## In2Al2PSb2As (space group Pmm2)
HSE06 hybrid DFT results
unit cell volume: 223.2 Å³
number of atoms in the cell: 8

## Ba2HfTaO6 (space group Fm-3m)
DFT (PBEsol) results
unit cell volume (Z = 4): 556.4 Å³

## cubic perovskite SrSnO3
DFT-LDA results
unit cell volume (Z = 1): 64.48 Å³

## C6H4Cl2N2O2 (space group P21/c)
r2SCAN+rVV10 results
unit cell volume: 745.6 Å³
number of formula units Z: 4
volume per atom: 11.65 Å³

## intermetallic LaIn3 (space group Pm-3m)
DFT (PBE) results
unit cell volume: 111.3 Å³
number of formula units Z: 1
volume per atom: 27.81 Å³

## intermetallic Sc2CuAl3 (space group P-6m2)
SG4 results
unit cell volume (Z = 1): 103.6 Å³

## Cu3VSe3Te (space group R3m)
PET-OMAD-S (machine-learned potential) results
unit cell volume (hexagonal axes): 522.9 Å³
number of formula units Z: 3

## SnGeHfO6 (space group P312)
r2SCAN meta-GGA results
unit cell volume: 100.4 Å³
number of atoms in the cell: 9
volume per atom: 11.15 Å³

## Sb2Se2Te (space group R3m)
DFT-LDA results
unit cell volume (hexagonal axes): 416.4 Å³
number of formula units Z: 3

## intermetallic TiW3 (space group P2/m)
DFT (PBE) results
unit cell volume (Z = 1): 64.30 Å³

## BaAg2F6 (barium silver fluoride) (space group P-31m)
r2SCAN meta-GGA results
unit cell volume (Z = 1): 160.4 Å³

## Sc2Ni2Se7 (space group Fd-3m)
PET-OMat-S (machine-learned potential) results
unit cell volume (Z = 8): 1830 Å³

## Ir3B2 (iridium boride) (space group I4/mmm)
DFT-LDA results
unit cell volume: 109.9 Å³
number of atoms in the cell: 10
volume per atom: 10.99 Å³

## MoH2 (molybdenum hydride) (space group Fm-3m)
r2SCAN meta-GGA results
unit cell volume (Z = 4): 85.20 Å³

## intermetallic Ti3WAlCo (space group Amm2)
PET-OMat-S (machine-learned potential) results
unit cell volume (24 atoms): 365.7 Å³

## CsZnInBr4Cl2 (space group C2)
DFT-LDA results
unit cell volume (18 atoms): 585.2 Å³

## Ba2TiPbO6 (barium titanium lead oxide) (space group P4/mmm)
DFT-LDA results
unit cell volume: 138.9 Å³
number of atoms in the cell: 10

## Magnéli phase V5O9
BEEF-vdW results
unit cell volume: 288.7 Å³
number of atoms in the cell: 28

## InBiS2 (indium bismuth sulfide) (space group C2/m)
HSE06 hybrid DFT results
unit cell volume: 413.4 Å³
number of formula units Z: 4

## CuAsPCl (space group P3m1)
r2SCAN+D3(BJ) results
unit cell volume: 74.45 Å³
number of atoms in the cell: 4

## GeTiO3 (space group R-3)
SevenNet-0 (machine-learned potential) results
unit cell volume (hexagonal axes): 449.4 Å³
number of formula units Z: 6
volume per atom: 14.98 Å³

## ZrWMo2N4 (space group P-3m1)
DFT (PBE) results
unit cell volume: 85.50 Å³
number of formula units Z: 1
volume per atom: 10.69 Å³

## Cs3AsO4 (space group Imm2)
r2SCAN meta-GGA results
unit cell volume: 383.4 Å³
number of atoms in the cell: 16

## cubic ZrAl3
WC results
unit cell volume: 67.59 Å³
number of formula units Z: 1

## NiPtSiP2Se (space group Pca21)
r2SCAN+rVV10 results
unit cell volume: 370.3 Å³
number of atoms in the cell: 24

## Ra2LaI2Br5 (space group P21/m)
r2SCAN+rVV10 results
unit cell volume (20 atoms): 727.6 Å³

## K2SeSO8 (space group P1)
BEEF-vdW results
unit cell volume: 209.5 Å³
number of atoms in the cell: 12

## BiSb3Te3 (space group R-3m)
r2SCAN+rVV10 results
unit cell volume (hexagonal axes): 1383 Å³
number of atoms in the cell: 42
volume per atom: 32.92 Å³

## intermetallic LuCo3 (space group R-3m)
rVV10 results
unit cell volume (hexagonal axes, 36 atoms): 511.9 Å³

## In2Te3 (indium telluride) (space group C2/m)
MACE-MPA-0+D3(BJ) (machine-learned potential) results
unit cell volume: 683.1 Å³
number of formula units Z: 4

## CuAlS2 (copper aluminum sulfide) (space group P1)
r2SCAN meta-GGA results
unit cell volume (16 atoms): 294.2 Å³

## PdAg (space group Pmmn)
PET-OMat-S (machine-learned potential) results
unit cell volume (Z = 2): 65.90 Å³
volume per atom: 16.48 Å³